First-principles data

Task: estimate the r2SCAN with HSE06 band edges result for aluminum at the magnesium position (AlMg) in trirutile-type magnesium ditantalate (remark: further charges may be stable).
Answer: free-to-bound emission linewidth at 300 K (hole capture in charge state 0) 0.70 eV

Task: estimate the rVV10 result for SnAs₂Se₄ (#166).
Answer: volume per atom 25.2 A^3/atom

Q: What does PET-OMat-S (machine-learned potential) give for YPd₂Sn₂ (#129)?
A: The Voigt–Reuss–Hill shear modulus is 16.27 GPa, the isotropic Young's modulus in the Voigt–Reuss–Hill (VRH) scheme is 46.12 GPa, the c11 is 98.55 GPa, the c12 is 84.71 GPa, the c13 is 88.93 GPa and the c33 is 131.3 GPa.

Task: estimate the r2SCAN+U result for the (10-11) surface of La2CoMnO6 (R-3) (ending in half a plane of Co over O, from the bulk band edges).
Answer: E_vac − E_VBM 4.15 eV

Task: estimate the r2SCAN with HSE06 band edges result for Mg in contact with CdZnTe₂(110) (remark: this method failed a lab check: a barrier's change between two contacts on one III–V crystal; this method failed a lab check: a barrier's change between two nitrides or other such compounds on Si or Ge).
Answer: barrier height ΦBn 0.294 eV and barrier height ΦBp 1.18 eV

Q: What does GGA-PBEsol give for Al₂SiS (#122) (+1% uniaxial strain along [100])?
A: The lowest zone-center optical phonon frequency (negative if imaginary) is 108.9 cm^-1, the Tr(κL)/3 at 300 K is 20.70 W m-1 K-1, the phonon thermal conductivity κph in the plane normal to c at 300 K is 21.25 W m-1 K-1, the lattice thermal conductivity in the c direction at 300 K is 19.62 W m-1 K-1 and the average lattice thermal conductivity of the isotopically pure crystal at 300 K is 20.84 W m-1 K-1.

Task: estimate the r²SCAN result for the (10-11) surface of hcp Ag (P63/mmc) (8.8 Å film).
Answer: electronic density of states near the Fermi level (within about 0.2 eV) 0.279 states/eV per atom

Q: What does r2SCAN+rVV10 shifted to the HSE06 gap give for hexagonal CsCdCl3 (P63/mmc)?
A: The direct optical absorption onset E_onset at 1 μm⁻¹ is 4.53 eV, the calculated excess of the optical onset over the energy gap is 0.52 eV, the direct optical absorption onset E_onset at 10 μm⁻¹ is 5.89 eV, the direct contribution to the absorption coefficient at 589 nm is 0.00 per μm and the limiting efficiency of a 0.5-micrometre-thick solar cell based on the direct absorption spectrum is 0.0 %.

Q: What does r2SCAN+D4 give for tungsten sulfide selenide (WSeS) (#164)?
A: The formation energy is -0.76 eV per atom.

Task: estimate the r²SCAN result for MnCoB (#62).
Answer: volume per atom 9.5 A^3/atom

Q: What does r2SCAN+U give for RbUCl4 (C2/c)?
A: The magnetic moment at the U site is 2.62 Bohr magnetons.

Q: What does GGA-PBEsol give for CaLa₃Si₈ (#191)?
A: The formation energy is -0.62 eV per atom.

Q: What does r²SCAN give for MgAg₂Bi (#123)?
A: The ε″ (interband, 0.5 eV) is 24, the ε″ (interband, 0.75 eV) is 29, the ε″ (interband, 1 eV) is 21, the ε″ (interband, 1.25 eV) is 24, the ε″ (interband, 1.5 eV) is 31 and the ε″ (interband, 2 eV) is 40.

Task: estimate the r2SCAN+rVV10 result for non-crystalline Al₀.₇Si₀.₃O₀.₆₆N₀.₆₆ (remark: a learned potential made the glass).
Answer: specific mass 3.04 g/cc

In experiments on Ni3Ga (Pm-3m), the saturation moment per atom is 0.029 μB (doped with 0.1 at.% Fe; printed per Fe atom, magnetization).
Task: estimate the r²SCAN result for Ni3Ga (Pm-3m).
Answer: largest site-resolved magnetic moment 0.38 Bohr magnetons, net magnetization 0.25 T, magnitude of the spin polarization at the Fermi level 59 % and energy by which FM order is favored over the best competing order 29 meV per magnetic atom

Q: What does HSE06 with spin–orbit coupling give for SrCaZnBi₂ (#36)?
A: The intrinsic conductivity per unit relaxation time (σ/τ) at T = 300 K is 4.0 ×10¹⁸ per Ω m s, the intrinsic conductivity per unit relaxation time (σ/τ) at T = 600 K is 5.6 ×10¹⁸ per Ω m s and the intrinsic conductivity per unit relaxation time (σ/τ) at T = 900 K is 7.7 ×10¹⁸ per Ω m s.

Task: estimate the r²SCAN result for the (0 1 0) surface plane of scandium digermanate (Sc₂Ge₂O₇) (#2).
Answer: specific surface energy 0.94 J/m²

Q: What does r2SCAN+rVV10 give for In₂Ta₃Se₆ (#187)?
A: The formation energy is -0.78 eV per atom.

Task: estimate the rev-vdW-DF2 result for selenium monosulfide (SeS) (#1) (+2% biaxial strain in the (001) plane) (remark: doubtful: it relaxed to a cell whose proportions differ from the given one's by over 8%).
Answer: directional harmonic mean hole mass ⟨1/mh*⟩⁻¹ 0.436 m0, E_strained − E_unstrained 1.008 meV/atom and average in-plane normal stress (+ tensile, − compressive) 0.395 GPa

Q: What does r²SCAN give for Sr₃Si₂B₆O₁₆ (#2) (at 600 K)?
A: The frequency below which phonons contribute 50% of κL is 72 cm^-1 and the frequency below which phonons contribute 90% of κL is 423 cm^-1.

Task: estimate the HSE result for ordered CdS₀.₇₅Se₀.₂₅ (#139).
Answer: lowest zone-center optical phonon frequency (negative if imaginary) 49.35 cm^-1

Q: What does HSE give for Si on Sn's site in amorphous SnO2 (mean over sites) (remark: this method failed its lab check; a learned potential made the glass; only 2 of 6 sites gave a value)?
A: The (0/−2) transition level above the valence band is 3.02 eV and the (0/−2) transition level below the conduction band is -0.73 eV.

Q: What does r²SCAN give for Sr5Al9 (R-3m)?
A: The volumetric mass density is 3.20 g/cc, the energy above the convex hull of competing phases is 0 meV/atom, the cohesive energy of the solid is 3.25 eV per atom and the total DOS at the Fermi energy is 0.41 per eV per atom.

Q: What does r²SCAN give for TaPd₅Cu₂ (#139)?
A: The formation energy is -0.32 eV per atom.